Cu₂Mn₂KAsSe₂ (P4mm) by r²SCAN => volume of the unit cell (Z = 1) 165.3 Å³
Sn₂Ir₂Ca (P4/nmm) by r²SCAN => volume of the unit cell 214.2 Å³, number of atoms in the cell 10, volume per atom 21.42 Å³
Bi₂SbGaTe₆ (R3m) by r²SCAN+D3(BJ) => volume of the unit cell (hexagonal axes, Z = 3) 970.5 Å³, volume per atom 32.35 Å³
ZnSnSSe (P3m1) by LDA => volume of the unit cell (Z = 2) 192.3 Å³
Mo₆B₃C (Amm2) by vdW-DF => volume of the unit cell 234.7 Å³, number of formula units Z 2, volume per atom 11.73 Å³
Ag₂Mg₂Sr₃As₄ (P-3m1) by TPSSh => volume of the unit cell (11 atoms) 276.4 Å³
Ag2SbTe (P-6m2) by r²SCAN+SOC => volume of the unit cell (Z = 1) 98.17 Å³, volume per atom 24.54 Å³
Pd16C (Im-3m) by r²SCAN => volume of the unit cell (34 atoms) 494.4 Å³
VZrH₃ (Cmcm) by MACE-MPA-0 (machine-learned potential) (remark: doubtful: it relaxed to a cell whose proportions differ from the given one's by over 8%) => volume of the unit cell 177.1 Å³, number of atoms in the cell 20
Ba2NiZn (Amm2) by r²SCAN+rVV10 => volume of the unit cell (8 atoms) 260.7 Å³, volume per atom 32.59 Å³
Ba2SeO5 (Pnma) by HSE06+D3 => volume of the unit cell (32 atoms) 481.0 Å³, volume per atom 15.03 Å³
TiW₂Al (Imm2) by GGA-PBEsol => volume of the unit cell 124.5 Å³, number of formula units Z 2